According to r2SCAN, MoSiC<sub>2</sub> in P3m1 has a unit cell volume of 46.48 Å³ and a number of atoms in the cell of 4.
At the MACE-MPA-0 (machine-learned potential) level, the magnesium zinc oxide MgZnO<sub>2</sub> in Ama2 shows a volume of the conventional unit cell (32 atoms) of 410.0 Å³ and a volume per atom of 12.81 Å³.
According to PET-OMat-S (machine-learned potential), ScTe2 in C2/m has a unit cell volume of 330.8 Å³, a number of atoms in the cell of 12 and a volume per atom of 27.57 Å³.
At the PBEsol level, the europium indium iridium germanide EuIn<sub>2</sub>Ir<sub>4</sub>Ge<sub>4</sub> in I-42m shows a unit-cell volume of 414.4 Å³ and a number of formula units Z of 2.
According to LDA, the molybdenum silicide MoSi<sub>2</sub> in Fm-3m has a unit cell volume (12 atoms) of 192.3 Å³ and a volume per atom of 16.03 Å³.
According to r2SCAN+U, the iron titanium vanadium oxide FeTi<sub>2</sub>VO<sub>7</sub> in P-1 has a unit cell volume (22 atoms) of 229.9 Å³.
At the r2SCAN level, the lutetium indium sulfide LuInS<sub>2</sub> in R-3m shows a unit cell volume (hexagonal axes, 12 atoms) of 295.0 Å³ and a volume per atom of 24.58 Å³.
According to r2SCAN, Ba<sub>3</sub>Sr<sub>3</sub>Zn<sub>2</sub>CdIn<sub>3</sub> in Imm2 has a cell volume V (24 atoms) of 835.6 Å³ and a volume per atom of 34.81 Å³.
At the PBEsol level, Zn<sub>2</sub>SeTe in R3m shows a volume of the unit cell (hexagonal axes, 12 atoms) of 301.2 Å³ and a volume per atom of 25.10 Å³.
At the vdW-DF2 level, Na<sub>2</sub>LiVS<sub>2</sub>Se<sub>2</sub> in P2 shows a unit cell volume of 292.5 Å³ and a number of formula units Z of 1.
At the r2SCAN level, Th2Ge in I4/mcm shows a volume of the unit cell (Z = 4) of 335.8 Å³ and a volume per atom of 27.98 Å³.
At the r2SCAN level, intermetallic CaZn<sub>4</sub>Sn<sub>3</sub> in P4/mmm shows a volume of the unit cell of 183.4 Å³ and a number of formula units Z of 1.
According to r2SCAN, the gallium aluminum phosphide GaAlP<sub>2</sub> in P-4m2 has a conventional cell volume (4 atoms) of 82.33 Å³.
At the r2SCAN level, intermetallic Li<sub>3</sub>Pd<sub>2</sub>Ga<sub>3</sub> in R3m shows a unit cell volume (hexagonal axes, 24 atoms) of 336.5 Å³ and a volume per atom of 14.02 Å³.
At the HSE06 level, La3AlSe6 in Cmc21 shows a unit cell volume of 1180 Å³ and a number of atoms in the cell of 40.
According to PBEsol, Fe4SbAs in Imma has a unit-cell volume (24 atoms) of 333.8 Å³.